Calculations on MoFe$_2$B$_4$(011) (Immm) (terminated by half a plane of Mo over Fe) with r2SCAN yield a sphere-integrated magnetic moment of the topmost iron atoms of 2.61 μB.
Calculations on Sm2Mo3O12 (C2/c) with HSE06 (remark: 4f levels left out) yield a calculated E$_g$ (direct) of 5.04 eV.